{"formula": "Ga3AlAs2Bi2", "sg": "Cmm2", "xc": "vdW-DF-cx", "cell volume V [Å³]": 436.7, "number of atoms in the cell": 16}
{"formula": "Ge2SiC", "sg": "R3m", "xc": "GFN1-xTB (tight binding)", "cell volume (hexagonal axes) [Å³]": 204.6, "number of formula units Z": 3, "volume per atom [Å³]": 17.05}